Calculated properties

At the MACE-MPA-0+D3(BJ) (machine-learned potential) level, monoclinic indium gallium aluminum arsenide (InGa2Al3As6) in Cm shows a cell volume (24 atoms) of 567.9 Å³.
According to r2SCAN+U, triclinic nickel manganese fluoride (NiMn2F6) in P-1 has a cell volume of 222.8 Å³, a number of atoms in the cell of 18 and a volume per atom of 12.38 Å³.
According to r2SCAN+rVV10, monoclinic thallium silver plutonium chloride (TlAgPu2Cl8) in P2/m has a cell volume (Z = 1) of 355.6 Å³ and a volume per atom of 29.63 Å³.
At the PBEsol+D3(BJ) level, Pb2SbI in P3m1 shows a cell volume (4 atoms) of 150.9 Å³ and a volume per atom of 37.72 Å³.
At the PBEsol level, orthorhombic intermetallic Ni4Cu2Ag in Amm2 shows a cell volume of 323.0 Å³, a number of atoms in the cell of 28 and a volume per atom of 11.54 Å³.
According to SCAN, orthorhombic AsK2Li4Sb in Pmm2 has a cell volume of 203.2 Å³ and a number of formula units Z of 1.
According to r2SCAN, orthorhombic magnesium mercury telluride (Mg2Hg3Te5) in F222 has a cell volume of 1391 Å³ and a number of formula units Z of 4.
According to r2SCAN, orthorhombic intermetallic ZrPb2 in Fddd has a cell volume of 1318 Å³ and a number of formula units Z of 16.
At the r2SCAN+U level, rhombohedral copper aluminum chromium oxide (Cu2AlCrO4) in R-3m shows a cell volume (hexagonal axes) of 248.9 Å³, a number of atoms in the cell of 24 and a volume per atom of 10.37 Å³.
According to PBE, tetragonal Ba2O6PV in P4/mmm has a cell volume of 122.6 Å³, a number of formula units Z of 1 and a volume per atom of 12.26 Å³.
At the SCAN+rVV10 level, tetragonal AuBO2 in I-42d shows a cell volume of 150.4 Å³ and a number of formula units Z of 4.
At the LDA level, Y2InGaO6 in P-6m2 shows a cell volume of 128.8 Å³ and a number of atoms in the cell of 10.
At the r2SCAN level, cubic intermetallic LiMo2Ga3 in P4_132 shows a cell volume (Z = 4) of 329.8 Å³.
According to r2SCAN, tetragonal Fe4N (tetrairon nitride) in P-4m2 has a cell volume (Z = 1) of 55.60 Å³ and a volume per atom of 11.12 Å³.
According to r2SCANh, triclinic Nb7O40ReRhTa7 in P1 has a cell volume (Z = 1) of 982.2 Å³.
According to r2SCAN, Zn2Ga2O5 in R3m has a cell volume (hexagonal axes, 27 atoms) of 296.0 Å³.
At the r2SCAN level, monoclinic Cd4HgS3Te2 in Cm shows a cell volume of 579.6 Å³ and a number of atoms in the cell of 20.
At the HSE06 level, Na2SrSiO4 in I-42m shows a cell volume (16 atoms) of 211.0 Å³ and a volume per atom of 13.19 Å³.
At the TM level, tetragonal CdGeS4Tl2 in I-42m shows a cell volume (Z = 2) of 384.5 Å³.
At the PBEsol level, tetragonal intermetallic MgTaAu2 in I4/mmm shows a cell volume (8 atoms) of 138.1 Å³.
According to OFR2, cubic intermetallic ZrNiCu4 in F-43m has a cell volume (24 atoms) of 307.2 Å³ and a volume per atom of 12.80 Å³.
At the r2SCAN level, La3Rh7Pd2 in R-3m shows a cell volume (hexagonal axes, 36 atoms) of 657.0 Å³.
According to PET-OMat-S (machine-learned potential), Ta2V3Al in R-3m has a cell volume (hexagonal axes, Z = 3) of 274.8 Å³ and a volume per atom of 15.26 Å³.
According to PBEsol, B3P2N in Cmc21 has a cell volume of 226.5 Å³ and a number of atoms in the cell of 24.